Simulation summary

We ran PBEsol+DMFT on Br substituting for Cl (1-fold site) in H4Pb2CuO4Cl2 (P4mm) (1 in 4) and found that its largest screened d-shell local moment in the paramagnetic phase is 0.878 μ_B and its max. d-shell μ_inst is 0.945 μ_B.